First-principles data

DFT (r2SCAN) gives Ba2Ni3As4 (Fmmm) an interband contribution to ε_2 at 3 eV of 11 and an interband contribution to ε_2 at 5 eV of 8.6.
DFT (r2SCAN) gives V3Mo2Al (P4/mmm) an interband contribution to ε_2 at 3 eV of 23 and an interband contribution to ε_2 at 5 eV of 13.
r²SCAN+rVV10 predicts that PtIrTe3 (R-3m) has an interband contribution to ε_2 at 3 eV of 14 and an interband contribution to ε_2 at 5 eV of 7.3.
DFT (r2SCAN) predicts that TiNbGaN (P-6m2) has an interband contribution to ε_2 at 0.5 eV of 26, an interband contribution to ε_2 at 0.75 eV of 56, an interband contribution to ε_2 at 1 eV of 35, an interband contribution to ε_2 at 1.25 eV of 21, an interband contribution to ε_2 at 1.5 eV of 17 and an interband contribution to ε_2 at 2 eV of 20.
DFT (r2SCAN) predicts that CaYbNi4Ge2 (P-6m2) has an interband contribution to ε_2 at 0.5 eV of 69, an interband contribution to ε_2 at 0.75 eV of 23, an interband contribution to ε_2 at 1 eV of 14, an interband contribution to ε_2 at 1.25 eV of 12, an interband contribution to ε_2 at 1.5 eV of 15 and an interband contribution to ε_2 at 2 eV of 9.2.
DFT (r2SCAN) gives ScZr3Ru4 (R-3m) an interband contribution to ε_2 at 0.5 eV of 13, an interband contribution to ε_2 at 0.75 eV of 18, an interband contribution to ε_2 at 1 eV of 13, an interband contribution to ε_2 at 1.25 eV of 21, an interband contribution to ε_2 at 1.5 eV of 28 and an interband contribution to ε_2 at 2 eV of 21.
DFT (r2SCAN) gives La2SiP4 (P21/m) an interband contribution to ε_2 at 3 eV of 11 and an interband contribution to ε_2 at 5 eV of 12.
DFT (r2SCAN) predicts that Sr2Ag (I4/mcm) has an interband contribution to ε_2 at 3 eV of 2.5 and an interband contribution to ε_2 at 5 eV of 1.8.
DFT (r2SCAN) predicts that WGeAs (C2/m) has an interband contribution to ε_2 at 0.5 eV of 23, an interband contribution to ε_2 at 0.75 eV of 16, an interband contribution to ε_2 at 1 eV of 13, an interband contribution to ε_2 at 1.25 eV of 12, an interband contribution to ε_2 at 1.5 eV of 14 and an interband contribution to ε_2 at 2 eV of 13.
DFT (r2SCAN) gives K3Au5Tl (Imma) an interband contribution to ε_2 at 0.5 eV of 25, an interband contribution to ε_2 at 0.75 eV of 20, an interband contribution to ε_2 at 1 eV of 24, an interband contribution to ε_2 at 1.25 eV of 26, an interband contribution to ε_2 at 1.5 eV of 20 and an interband contribution to ε_2 at 2 eV of 16.
DFT (r2SCAN) predicts that La5MgGa4 (P4/mmm) has an interband contribution to ε_2 at 0.5 eV of 37, an interband contribution to ε_2 at 0.75 eV of 46, an interband contribution to ε_2 at 1 eV of 50, an interband contribution to ε_2 at 1.25 eV of 52, an interband contribution to ε_2 at 1.5 eV of 33 and an interband contribution to ε_2 at 2 eV of 23.
DFT (r2SCAN) gives MoIr2Al8 (Immm) an interband contribution to ε_2 at 0.5 eV of 11, an interband contribution to ε_2 at 0.75 eV of 15, an interband contribution to ε_2 at 1 eV of 17, an interband contribution to ε_2 at 1.25 eV of 15, an interband contribution to ε_2 at 1.5 eV of 13 and an interband contribution to ε_2 at 2 eV of 13.
DFT (r2SCAN) gives Ni2RuPd (P4/mmm) an interband contribution to ε_2 at 0.5 eV of 217, an interband contribution to ε_2 at 0.75 eV of 130, an interband contribution to ε_2 at 1 eV of 83, an interband contribution to ε_2 at 1.25 eV of 58, an interband contribution to ε_2 at 1.5 eV of 48 and an interband contribution to ε_2 at 2 eV of 27.
DFT (r2SCAN) gives SrAg4F12 (Im-3m) an interband contribution to ε_2 at 0.5 eV of 11, an interband contribution to ε_2 at 0.75 eV of 11, an interband contribution to ε_2 at 1 eV of 9.5, an interband contribution to ε_2 at 1.25 eV of 7.8, an interband contribution to ε_2 at 1.5 eV of 5.7 and an interband contribution to ε_2 at 2 eV of 0.91.
DFT (r2SCAN) predicts that Sr2Pt4In3Bi (P-4m2) has an interband contribution to ε_2 at 0.5 eV of 77, an interband contribution to ε_2 at 0.75 eV of 50, an interband contribution to ε_2 at 1 eV of 43, an interband contribution to ε_2 at 1.25 eV of 38, an interband contribution to ε_2 at 1.5 eV of 25 and an interband contribution to ε_2 at 2 eV of 12.
DFT (r2SCAN) predicts that ScPdGa (Pnma) has an interband contribution to ε_2 at 0.5 eV of 75, an interband contribution to ε_2 at 0.75 eV of 36, an interband contribution to ε_2 at 1 eV of 18, an interband contribution to ε_2 at 1.25 eV of 17, an interband contribution to ε_2 at 1.5 eV of 16 and an interband contribution to ε_2 at 2 eV of 13.
DFT (r2SCAN) gives Y4RuZn3 (P4/mmm) an interband contribution to ε_2 at 3 eV of 13 and an interband contribution to ε_2 at 5 eV of 7.7.
DFT (r2SCAN) gives Y3Mg2Ir2PdZn (Amm2) an interband contribution to ε_2 at 0.5 eV of 70, an interband contribution to ε_2 at 0.75 eV of 44, an interband contribution to ε_2 at 1 eV of 41, an interband contribution to ε_2 at 1.25 eV of 35, an interband contribution to ε_2 at 1.5 eV of 29 and an interband contribution to ε_2 at 2 eV of 17.
DFT (r2SCAN) gives LaY3Ni8 (R3m) an interband contribution to ε_2 at 0.5 eV of 69, an interband contribution to ε_2 at 0.75 eV of 65, an interband contribution to ε_2 at 1 eV of 64, an interband contribution to ε_2 at 1.25 eV of 41, an interband contribution to ε_2 at 1.5 eV of 31 and an interband contribution to ε_2 at 2 eV of 26.
DFT (r2SCAN) predicts that Ni3Ir2B2 (C2/m) has an interband contribution to ε_2 at 3 eV of 14 and an interband contribution to ε_2 at 5 eV of 8.8.
DFT (r2SCAN) predicts that ZrCo2Zn (Fm-3m) has an interband contribution to ε_2 at 0.5 eV of 47, an interband contribution to ε_2 at 0.75 eV of 39, an interband contribution to ε_2 at 1 eV of 33, an interband contribution to ε_2 at 1.25 eV of 35, an interband contribution to ε_2 at 1.5 eV of 28 and an interband contribution to ε_2 at 2 eV of 21.
DFT (r2SCAN) gives Nb3Be3Ga2 (Cmcm) an interband contribution to ε_2 at 0.5 eV of 54, an interband contribution to ε_2 at 0.75 eV of 40, an interband contribution to ε_2 at 1 eV of 37, an interband contribution to ε_2 at 1.25 eV of 30, an interband contribution to ε_2 at 1.5 eV of 25 and an interband contribution to ε_2 at 2 eV of 19.
DFT (r2SCAN) predicts that La2Ru5B4 (Fmmm) has an interband contribution to ε_2 at 3 eV of 14 and an interband contribution to ε_2 at 5 eV of 9.8.
DFT (r2SCAN) predicts that BaPd2Sn2 (P21/m) has an interband contribution to ε_2 at 0.5 eV of 55, an interband contribution to ε_2 at 0.75 eV of 48, an interband contribution to ε_2 at 1 eV of 36, an interband contribution to ε_2 at 1.25 eV of 31, an interband contribution to ε_2 at 1.5 eV of 22 and an interband contribution to ε_2 at 2 eV of 11.